DFT results

Within GGA-PBEsol, Ca$_{2}$ZnSi (space group #38) is found to have a bulk modulus of 44 GPa.